Computed values

Formula  Symmetry  System  Theory  Tensile surface stress τ averaged over in-plane directions [N/m]
NdIrIn$_{2}$ (001) surface  Cmcm, no. 63  In termination above NdIr  DFT (r2SCAN)  1.5
ordered ZnTe$_{0.5}$Se$_{0.5}$ (010) surface  Cm, no. 8  Zn$_{2}$TeSe termination above Zn$_{2}$TeSe  r2SCAN+rVV10  0.3
Li$_{13}$Sn$_{5}$ (0001) surface  P$\bar{3}$m1, no. 164  a half layer of Li termination above Li and Sn  DFT (r2SCAN)  0.0
Ti4C3N  R-3m  (01-18) surface, ending in Ti4C3N over Ti4C3N  DFT (r2SCAN)  3.5
gadolinium uranium sulfide (Gd2US5)  Pnma, orthorhombic  (100) surface plane, terminated by half a plane of S, with U beneath  DFT (r2SCAN)  0.2
Ca$_{11}$Bi$_{10}$ (110) surface  I4/mmm, no. 139  a half layer of Bi termination above 2 Bi and Ca$_{4}$Bi$_{2}$  r2SCAN+rVV10  0.9
wurtzite InAs (21$\bar{3}$0) surface  -  InAs termination above InAs  r2SCAN+rVV10  0.4
La$_{2}$ZnAl (100) surface  P4/mmm, no. 123  a half layer of ZnAl termination above 2 La  DFT (r2SCAN)  0.7
Ag$_{6}$SiF$_{12}$ (10$\bar{1}$1) surface  R$\bar{3}$, no. 148  F termination above Ag, F and Ag  DFT (r2SCAN)  -0.1
Chevrel phase YbMo$_{6}$Se$_{8}$ (11$\bar{2}$0) surface  -  a half layer of Se termination above a half layer of Se and Mo  DFT (r2SCAN)  1.0
TiNiCuIn (110) surface  F$\bar{4}$3m, no. 216  TiNiCuIn termination above TiNiCuIn  DFT (r2SCAN)  2.3
Ca$_{3}$Ru$_{2}$O$_{7}$ (010) surface  P2/c, no. 13  2 O termination above 2 O and 2 Ca  DFT (r2SCAN)  -0.5
Rb2Se3  Cmc21  (110) surface, ending in Rb over Se and Se  r2SCAN+rVV10  0.1
MnCo2  Cmcm  (001) surface, ending in MnCo2 over MnCo2  DFT (r2SCAN)  0.5
Bi$_{2}$ZnF$_{12}$ (010) surface  P$\bar{1}$, no. 2  a half layer of F termination above Bi, a half layer of F and Zn  r2SCAN+rVV10  0.3
CaAuGa (100) surface  Pnma, no. 62  Ca termination above Ga  DFT (r2SCAN)  0.5
Ba13Ca2  P-1  (023) surface, ending in Ba13Ca2 over Ba13Ca2  DFT (r2SCAN)  0.0
Ruddlesden-Popper SrLa2Al2O7  I4/mmm  (101) surface, ending in half a plane of Sr over O  DFT (r2SCAN)  1.8
YbCuSi (0001) surface  P6$_{3}$/mmc, no. 194  a half layer of Yb termination above CuSi  DFT (r2SCAN)  0.0
chalcopyrite AgAlTe$_{2}$ (110) surface  -  Te termination above AgAl  r2SCAN+rVV10  0.7
cubic TiAl$_{3}$ (110) surface  -  a half layer of Al termination above TiAl  DFT (r2SCAN)  1.7
CaTaRh2  P4/mmm  (100) surface, ending in half a plane of Rh over CaTa  DFT (r2SCAN)  0.9
Bi2MgS4  C2/m  (31-2) surface, ending in S over Bi  DFT (r2SCAN)  0.3
CrB-type NbB (001) surface  Cmcm, no. 63  NbB termination above NbB  DFT (r2SCAN)  2.8